Formula, Symmetry, Method, Result
hexagonal GaBr2I, P6_3/mmc, DFT (r2SCAN), unit cell volume (8 atoms) 327.2 Å³
YAgSn, P63mc, PET-MAD-S 1.6 (machine-learned potential), unit cell volume 142.4 Å³; number of atoms in the cell 6
AgGa2S3Cl, Cm, DFT-PBEsol, unit cell volume (14 atoms) 323.0 Å³; volume per atom 23.07 Å³
antifluorite Mg2Sn, Fm-3m, PBE+D3(BJ), unit cell volume 302.3 Å³; number of atoms in the cell 12
tetragonal PtNiCuAl3, P4mm, HSEsol, unit cell volume 77.20 Å³; number of formula units Z 1; volume per atom 12.87 Å³
tetragonal Pd2Ni, I4/mmm, MEAM (force field), unit cell volume 81.88 Å³; number of formula units Z 2
orthorhombic PrRhGe, Pnma, DFT (r2SCAN), unit cell volume 244.0 Å³; number of formula units Z 4
ScGaO3, C2/m, PET-OMat-S (machine-learned potential), unit cell volume (20 atoms) 243.7 Å³
B2 LaMg, Pm-3m, DFT (r2SCAN), unit cell volume (Z = 1) 62.69 Å³
orthorhombic HgPb3STe3, Pmm2, DFT-PBEsol, unit cell volume 249.7 Å³; number of formula units Z 1
orthorhombic rubidium tetrachlorochromate(II), Cmce, r²SCAN+U, unit cell volume 829.1 Å³; number of atoms in the cell 28
monoclinic Ni4Hg3Si3, Pm, DFT (LDA), unit cell volume (Z = 1) 143.4 Å³